Fe3LaO6 (C2/m) by r²SCAN+U → electron band mass 2.29 mₑ